DFT-r2SCAN predicts that WFeP (P21/m) has a formation energy per atom of -0.26 eV atom⁻¹.
DFT-r2SCAN predicts that Rb₂Np₂O₇ (Imma) has a formation energy per atom of -2.88 eV atom⁻¹. In the lab, Rb2Np2O7 (phase not stated) shows a formation enthalpy of -2914 kJ/mol (298.15 K).